{"formula": "rhombohedral Sc₄RhPd₂In", "sg": "R3̄m, No. 166", "xc": "DFT (r2SCAN)", "indium 5s occupation number per atom": 1.3, "occupied In 5s band center relative to the Fermi level [eV]": -5.96, "indium 5p occupation number per atom": 2.8, "occupied In 5p band center relative to the Fermi level [eV]": -2.29}
{"formula": "cubic La₆Mg₂₃Bi", "sg": "Fm3̄m, No. 225", "xc": "DFT (r2SCAN)", "lanthanum 5d occupation number per atom": 2.9, "occupied La 5d band center relative to the Fermi level [eV]": -1.29, "lanthanum 4f occupation number per atom": 0.1, "occupied La 4f band center relative to the Fermi level [eV]": -0.93, "bismuth 6s occupation number per atom": 1.6, "occupied Bi 6s band center relative to the Fermi level [eV]": -10.65}
{"formula": "rhombohedral PdAu₂Bi₄", "sg": "R3̄m, No. 166", "xc": "r2SCAN+rVV10", "bismuth 6p occupation number per atom": 3.2, "occupied Bi 6p band center relative to the Fermi level [eV]": -3.25}
{"formula": "monoclinic FePd₄Au₅", "sg": "C2/m, No. 12", "xc": "DFT (r2SCAN)", "iron 3d occupation number per atom": 6.4, "occupied Fe 3d band center relative to the Fermi level [eV]": -3.84, "palladium 4d occupation number per atom": 9.4, "occupied Pd 4d band center relative to the Fermi level [eV]": -2.46, "gold 5d occupation number per atom": 9.7, "occupied Au 5d band center relative to the Fermi level [eV]": -4.35}